DFT results

At the r²SCAN level, a substitutionally disordered alloy of Pd₁₋ₓCoₓ (x = 0.746) (Fm3̄m, #225) shows a mixing energy of 62.2 meV/atom, an interaction parameter of 0.328 eV per shared site, a net spin moment of 1.50 μB/atom, a density of 9.83 g/cm³ and a volume above Vegard's law of 1.6 %.

At the r²SCAN level, a random alloy of Co0.5Ru0.5Ga (Pm-3m) shows a mixing energy of -1.2 meV/atom, an interaction parameter of -0.010 eV per shared site, a density of 9.82 g/cm³ and a volume above Vegard's law of 0.9 %.

At the r²SCAN+rVV10 level, a substitutionally disordered alloy of AgInTeS (I4̄2d, #122) shows a mixing energy of 21.9 meV/atom, an interaction parameter of 0.175 eV per shared site, a density of 5.59 g/cm³ and a volume above Vegard's law of -0.8 %.